crystal & space group & method & remark & result \\
\hline
mu-phase W$_6$Co$_7$ & - & DFT-r2SCAN & - & total spin moment per formula unit 5.93 μB \\
Ca$_2$AgO$_3$ & Immm, #71 & DFT-r2SCAN & - & magnetic moment 0.00 μB/formula unit \\
NaMn$_2$GaO$_4$ & I$\bar{4}$2m, #121 & r2SCAN+U & - & magnetic moment per formula unit 0.00 μB \\
Cd2MnI6 & P-31m & HLE17 & other calculations of this phase find no net moment & total magnetic moment per formula unit 5.00 μB \\
PbCrF$_6$ & R$\bar{3}$, #148 & DFT-r2SCAN & another spin order may be lower & total magnetic moment per formula unit 2.0 μB \\
CoZnGa & P4/nmm, #129 & DFT-r2SCAN & - & net magnetic moment 0.00 μB per formula unit \\
Mn$_3$Ir$_4$ & Immm, #71 & DFT-r2SCAN & - & net moment 0.00 μB/formula unit \\
zinc-blende ScN & F-43m & DFT-HSE06 & - & net magnetic moment 0.00 μB per formula unit \\
Li$_4$CdP$_2$ & Cc, #9 & r2SCAN+rVV10 & - & net magnetic moment 0.00 μB per formula unit \\
TiVCo2P2 & P-4m2 & r2SCAN+rVV10 & another spin order may be lower & net moment 0.99 μB/formula unit \\
Nb$_{18}$Ga$_{11}$Bi & C2, #5 & DFT-r2SCAN & - & total magnetic moment 0.00 μB per formula unit \\
SrB$_{12}$O$_{19}$ & Pmn2$_1$, #31 & DFT-r2SCAN & - & total magnetic moment per formula unit 0.00 μB \\
Pd5C3Bi & P-3 & DFT-r2SCAN & - & M$_{tot}$ per f.u. 0.00 μ_B \\
WMoFeB$_2$ & Cmmm, #65 & revPBE & another spin order may be lower & magnetic moment 1.84 μB/formula unit \\
FeMnSb2O8 & Cmmm & DFT-r2SCAN & another spin order may be lower & net magnetic moment 8.97 μB per formula unit \\
orthorhombic SiS2 & Ibam & HSE06+D3 & - & net moment 0.00 μB/formula unit \\
Na$_5$Mn$_4$O$_{10}$ & P1, #1 & r2SCAN+U & - & net magnetic moment 0.00 μB/formula unit \\
trigonal lithium hexafluorozirconate & - & DFT-PBE & - & magnetic moment 0.00 μB/formula unit \\
Al$_2$GeSb$_2$ & P6$_3$/mmc, #194 & r2SCAN+rVV10 & - & magnetic moment per formula unit 0.00 μB \\
Zn2AuF5 & C2/c & r2SCAN0 & - & net magnetic moment 0.00 μB per formula unit \\
Ag2HgSnTe4 & I-42m, tetragonal & HSE06+D3 & - & total magnetic moment per formula unit 0.00 μB \\
Ba$_2$SiP$_4$ & I$\bar{4}$2d, #122 & LAK & - & net magnetic moment 0.00 μB/formula unit \\
Ba$_2$V$_2$Ni$_2$AsP$_3$ & C2, #5 & DFT-r2SCAN & another spin order may be lower & total magnetic moment 2.12 μB/formula unit \\
LiOsAs$_2$O$_6$ & R3, #146 & DFT-PBEsol & another spin order may be lower & net magnetic moment 3.00 μB/formula unit \\
Pd$_3$Sn & Pm$\bar{3}$m, #221 & BEEF-vdW & - & net moment per formula unit 0.00 μB \\
Fe$_3$Pt$_2$Pd & P4/mmm, #123 & DFT-HSE06 & another spin order may be lower & magnetic moment 11.11 μB/formula unit \\
Na3CrO7 & Cmm2 & DFT-PBE & - & total spin moment 0.00 μB/formula unit \\
Sc$_3$BO$_6$ & Cmc2$_1$, #36 & r2SCAN+rVV10 & - & net moment per formula unit 0.00 μB \\
PrLuO3 & Pnma & DFT-r2SCAN & 4f moments left out & magnetic moment 0.00 μB/formula unit \\
Li2AgIrCl8 & P-1, triclinic & DFT-r2SCAN & - & magnetic moment per formula unit 0.46 μB \\
CaMnTe$_2$ & C2/m, #12 & HSE03 & - & net moment per formula unit 0.00 μB \\
KMnBiTe & Cmmm, #65 & DFT-PBE & - & magnetic moment per formula unit 0.00 μB \\